DFT results

MgTa3Ru4 [Pmmm] was studied in r2SCAN meta-GGA, where its unit cell volume (Z = 1) equals 123.4 Å³. Within r²SCAN+rVV10, ZrSbH [P4/nmm] is found to have a unit cell volume (Z = 2) of 94.44 Å³. Within PET-OMat-S (machine-learned potential), Ta3Co8Al [C2/m] is found to have a unit cell volume (Z = 2) of 295.6 Å³. Li2SiSSe2 [Imm2] was studied in MS0, where its unit cell volume (12 atoms) equals 253.2 Å³. Cr2NbO5F [P1] was studied in r²SCAN+rVV10, where its unit cell volume equals 94.05 Å³, its number of formula units Z equals 1 and its volume per atom equals 10.45 Å³. Within r²SCAN+rVV10, Ga2AlAsSe3 [Cm] is found to have a unit cell volume (14 atoms) of 337.5 Å³. HfO(OH)Cl [P3m1] was studied in r2SCAN meta-GGA, where its unit cell volume (5 atoms) equals 65.15 Å³ and its volume per atom equals 13.03 Å³. AgAuV2O4 [Ama2] was studied in PBE+U, where its unit cell volume equals 416.0 Å³ and its number of atoms in the cell equals 32. Within r2SCAN meta-GGA, Ta3Os [P4/nmm] is found to have a unit cell volume (Z = 2) of 135.2 Å³. Within MACE-MPA-0 (machine-learned potential), InBP2 [P3m1] is found to have a unit cell volume (Z = 1) of 73.17 Å³. Within PBEsol+D3(BJ), CaGa2Se4 [P-42m] is found to have a unit cell volume of 191.6 Å³ and a number of atoms in the cell of 7. Within r2SCAN meta-GGA, Sr2GdMoO6 [P21/c] is found to have a unit cell volume of 282.6 Å³ and a number of atoms in the cell of 20. Within rev-vdW-DF2, Pd2S3 [Pmmn] is found to have a unit cell volume of 207.4 Å³ and a number of formula units Z of 2. Nb4V2C3N3 [P3m1] was studied in DFT (PBEsol), where its unit cell volume equals 121.3 Å³, its number of formula units Z equals 1 and its volume per atom equals 10.10 Å³. Mg5Co2Ti7N14 [C2/m] was studied in r2SCAN meta-GGA, where its unit cell volume equals 539.8 Å³ and its number of formula units Z equals 2. Within PET-OMat-S (machine-learned potential), CoPd2Ge7Sb [P1] is found to have a unit cell volume of 207.4 Å³, a number of atoms in the cell of 11 and a volume per atom of 18.85 Å³. Within DFT (PBE), cubic MgTi2O4 is found to have a unit cell volume (56 atoms) of 624.4 Å³. Ba2SnTiO6 [Fm-3m] was studied in MACE-MPA-0 (machine-learned potential), where its unit cell volume (Z = 4) equals 550.7 Å³. (NF4)(AsF6) [P4/n] was studied in rev-vdW-DF2, where its unit cell volume (Z = 2) equals 323.0 Å³. Within r2SCAN meta-GGA, NaLi11Cu6Sn5Ge [P3m1] is found to have a unit cell volume (Z = 1) of 367.7 Å³ and a volume per atom of 15.32 Å³. Within r2SCAN meta-GGA, Fe4CoNiAs6 [P21/m] is found to have a unit cell volume (24 atoms) of 334.3 Å³ and a volume per atom of 13.93 Å³. CsY3Zn4Se2 [R-3m] was studied in r2SCAN meta-GGA, where its unit cell volume (hexagonal axes, 30 atoms) equals 761.4 Å³ and its volume per atom equals 25.38 Å³. Fe6PtNi [P4/mmm] was studied in DFT (PBEsol), where its unit cell volume equals 94.33 Å³ and its number of formula units Z equals 1. Within r2SCAN meta-GGA, Ti6CSb2 [Fm-3m] is found to have a unit cell volume of 581.1 Å³ and a number of atoms in the cell of 36. Ti2NbB4 [Immm] was studied in MACE-MPA-0 (machine-learned potential), where its unit cell volume equals 140.5 Å³ and its number of formula units Z equals 2. Within r2SCAN meta-GGA, Zn3GeN [Pm-3m] is found to have a unit cell volume (Z = 1) of 70.57 Å³. Within r²SCAN+D3(BJ), HfBr2I2 [Cmmm] is found to have a unit cell volume (Z = 2) of 351.9 Å³. NbWSe4 [Cm] was studied in GFN1-xTB (tight binding), where its unit cell volume equals 214.6 Å³, its number of atoms in the cell equals 12 and its volume per atom equals 17.88 Å³. Mg2NCl [R-3m] was studied in PET-OMAD-S (machine-learned potential), where its unit cell volume (hexagonal axes) equals 166.7 Å³ and its number of atoms in the cell equals 12. MoCoCu2 [P4/mmm] was studied in EAM (force field), where its unit cell volume equals 50.29 Å³ and its number of atoms in the cell equals 4. Ti9Al3CN2 [P-3m1] was studied in PET-OMat-S (machine-learned potential), where its unit cell volume (15 atoms) equals 213.6 Å³. CsLi(NH2)2 [P6222] was studied in r2SCAN meta-GGA, where its unit cell volume (24 atoms) equals 287.0 Å³.